Calculated properties

## Y6WO12 in R-3
r2SCAN+rVV10 results
hole self-trapping energy: 0.73 eV
ε_STH − ε_VBM: 1.94 eV

## chalcopyrite BeN₂Si
r²SCAN results
hole self-trapping energy: 0.14 eV
ε_STH − ε_VBM: 1.08 eV